Calculated properties

Formula & Symmetry & Theory & Result \\
\hline
AgAuCs$_2$Se$_2$ & No. 187 & vdW-DF3-opt1 & unit cell volume (6 atoms) 186.5 Å³; volume per atom 31.08 Å³ \\
Mg$_2$O$_3$Zn & No. 12 & MACE-MPA-0 (machine-learned potential) & unit cell volume 235.6 Å³; number of formula units Z 4; volume per atom 9.818 Å³ \\
IrO2 & P42/mnm & r²SCAN+SOC & unit cell volume (Z = 2) 63.96 Å³ \\
lithium tetrahydrogallate & No. 121 & r²SCAN+rVV10 & unit cell volume 122.2 Å³; number of atoms in the cell 12; volume per atom 10.18 Å³ \\